Calculated properties

* TiMoVO6 in P-31c: MACE-MPA-0 (machine-learned potential) unit cell volume (Z = 2) 198.5 Å³
* In5P3Sb2 in R3m: PET-OMAD-S (machine-learned potential) unit cell volume (hexagonal axes) 864.9 Å³, number of atoms in the cell 30, volume per atom 28.83 Å³
* Bi2 O13 Pb2 Ti4 in Imm2: r2SCANh unit cell volume (42 atoms) 540.5 Å³
* Cu3Be2B2S7 in C2: PBE unit cell volume (Z = 2) 416.1 Å³